Computed values

formula, space group, method, remark, result
MgCdZn2S4, I-42m, DFT-r2SCAN, signs depend on the cell's orientation, electronic EO coefficient r63^el -1.27 pm/V; electronic EO coefficient r41^el -1.27 pm/V
SrLa5F17, P1, DFT-r2SCAN, signs depend on the cell's orientation, electronic EO coefficient r23^el -0.11 pm/V; electronic EO coefficient r41^el 0.00 pm/V; electronic EO coefficient r42^el -0.11 pm/V; electronic EO coefficient r51^el 0.09 pm/V; electronic EO coefficient r43^el 0.01 pm/V; electronic EO coefficient r32^el 0.01 pm/V
MgGa2TiO6, R3, DFT-r2SCAN, signs depend on the cell's orientation, electronic EO coefficient r33^el -0.34 pm/V; electronic EO coefficient r11^el -1.22 pm/V; electronic EO coefficient r13^el 0.05 pm/V; electronic EO coefficient r22^el -0.14 pm/V; electronic EO coefficient r51^el 0.05 pm/V; electronic EO coefficient r41^el 0.00 pm/V
Ca2InGaO5, "Cmc2_1, no. 36", DFT-r2SCAN, signs depend on the cell's orientation, electronic EO coefficient r23^el 0.65 pm/V; electronic EO coefficient r42^el 0.66 pm/V; electronic EO coefficient r51^el -0.12 pm/V; electronic EO coefficient r13^el -0.11 pm/V; electronic EO coefficient r33^el -0.20 pm/V
LaBiV2O8, "I-4m2, no. 119", DFT-r2SCAN, signs depend on the cell's orientation, electronic EO coefficient r13^el 0.03 pm/V; electronic EO coefficient r51^el 0.02 pm/V
Cu2Ga2Te3S, "C2, no. 5", r2SCAN and r2SCAN+rVV10, signs depend on the cell's orientation, electronic EO coefficient r43^el -3.39 pm/V; electronic EO coefficient r63^el -3.15 pm/V; electronic EO coefficient r32^el -3.43 pm/V; electronic EO coefficient r41^el -3.17 pm/V; electronic EO coefficient r52^el -3.12 pm/V; electronic EO coefficient r12^el 2.66 pm/V
Sr2ZnGe2O7 melilite, -, DFT-r2SCAN, signs depend on the cell's orientation, electronic EO coefficient r41^el -0.03 pm/V; electronic EO coefficient r63^el -0.03 pm/V
GaIrS, "Pmn2_1, no. 31", DFT-r2SCAN, signs depend on the cell's orientation, electronic EO coefficient r33^el 3.41 pm/V; electronic EO coefficient r51^el 0.65 pm/V; electronic EO coefficient r13^el 0.79 pm/V; electronic EO coefficient r23^el -0.74 pm/V; electronic EO coefficient r42^el -0.64 pm/V
BaCaMgP2, "Cmc2_1, no. 36", r2SCAN and r2SCAN+rVV10, signs depend on the cell's orientation, electronic EO coefficient r33^el 2.52 pm/V; electronic EO coefficient r42^el -0.06 pm/V; electronic EO coefficient r23^el -0.06 pm/V; electronic EO coefficient r13^el 0.29 pm/V; electronic EO coefficient r51^el 0.30 pm/V
ordered Sr0.5Ca0.5As, "P-62m, no. 189", r2SCAN and r2SCAN+rVV10, signs depend on the cell's orientation, electronic EO coefficient r11^el -0.41 pm/V
ordered SnSe0.5S0.5, "Pmn2_1, no. 31", r2SCAN and r2SCAN+rVV10, signs depend on the cell's orientation, electronic EO coefficient r33^el 0.19 pm/V; electronic EO coefficient r51^el 0.47 pm/V; electronic EO coefficient r13^el 0.41 pm/V; electronic EO coefficient r23^el 0.08 pm/V; electronic EO coefficient r42^el 0.09 pm/V